Calculated properties

orthorhombic Ca$_{2}$MnCuSi$_{2}$ (Pccm) was studied in r2SCAN, where its magnetic moment per formula unit equals 0.00 μB.
Within r2SCAN+rVV10, forsterite (Mg2SiO4) (Pnma) is found to have a total spin moment of 0.00 μB/formula unit.
tetragonal MgRu$_{2}$Sn (P4/mmm) was studied in r2SCAN, where its net magnetic moment equals 0.39 μB per formula unit.
monoclinic MgIn$_{2}$Se$_{4}$ (P2$_{1}$/m) was studied in r2SCAN, where its total magnetic moment per formula unit equals 0.00 μB.
Within PBEsol, L12 Ni3Mn (Pm-3m) is found to have a M$_{tot}$ of 4.53 μB per formula unit.
rhombohedral BaCu$_{2}$Ga (R-3m) was studied in PBEsol, where its total spin moment per formula unit equals 0.00 μB.
Within r2SCAN, tetragonal YTaO$_{4}$ (I4$_{1}$/amd) is found to have a total spin moment of 0.00 μB/formula unit.
trigonal Ni$_{2}$SbPS$_{6}$ (P31m) was studied in HSE06 (remark: another spin order may be lower), where its magnetic moment per formula unit equals 2.0 μB.
Within r2SCAN+SOC, cubic CoPt$_{7}$ (Fm-3m) (remark: doubtful: the run may have ended in a false, metastable or unconverged electronic or spin state) is found to have a net magnetic moment of 4.23 μB per formula unit.
Within PBEsol, rhombohedral Sr$_{2}$Cu$_{3}$Zn$_{8}$Al$_{6}$ (R-3m) is found to have a magnetic moment of 0.00 μB/formula unit.
orthorhombic Mg$_{2}$ZrV$_{2}$O$_{6}$ (Pnma) was studied in r2SCAN+U, where its magnetic moment equals 0.00 μB per formula unit.
trigonal Y$_{4}$B$_{3}$ (P-31m) was studied in r2SCAN (remark: the magnetic order is undecided), where its net magnetic moment equals 0.2 μB per formula unit.